Q: What does PET-OMAD-S (machine-learned potential) give for titanium oxide (TiO₂) (Fd3̄m)?
A: The volume of the unit cell is 578.1 Å³ and the number of formula units Z is 8.

Task: estimate the DFT (r2SCAN) result for Sc2Hf2GeSi2Se (Cmcm).
Answer: volume of the unit cell 583.0 Å³ and number of formula units Z 4

Task: estimate the hybrid DFT (HSE06) result for ZrFe2Ge (Fm-3m).
Answer: volume of the unit cell (16 atoms) 210.8 Å³ and volume per atom 13.18 Å³

Task: estimate the DFT (r2SCAN) result for KTl2Br3 (Immm).
Answer: volume of the unit cell 443.2 Å³, number of atoms in the cell 12 and volume per atom 36.94 Å³

Q: What does DFT (PBE) give for CrYB₃C (Pbam)?
A: The volume of the unit cell (Z = 4) is 223.9 Å³.

Task: estimate the DFT (PBEsol) result for B1 ScP.
Answer: volume of the unit cell 144.4 Å³ and number of atoms in the cell 8

Task: estimate the DFT (PBE) result for Cs2AgF4 (Cmce).
Answer: volume of the unit cell (Z = 4) 635.3 Å³

Q: What does BEEF-vdW give for Mo₂PtRh intermetallic (Pmm2)?
A: The volume of the unit cell (Z = 1) is 60.77 Å³.

Q: What does r²SCAN+rVV10 give for chromium tantalum oxide (CrTaO₄) (I4₁md)?
A: The volume of the unit cell (24 atoms) is 258.7 Å³ and the volume per atom is 10.78 Å³.

Task: estimate the DFT (PBEsol) result for molybdenum arsenide (MoAs₂) (P6̄m2).
Answer: volume of the unit cell (3 atoms) 55.68 Å³ and volume per atom 18.56 Å³

Task: estimate the DFT (r2SCAN) result for Ag₂Zn₃Al₃ intermetallic (C2/m).
Answer: volume of the unit cell 255.8 Å³, number of formula units Z 2 and volume per atom 15.99 Å³

Task: estimate the DFT (r2SCAN) result for Nb15V (Cmmm).
Answer: volume of the unit cell 566.4 Å³ and number of formula units Z 2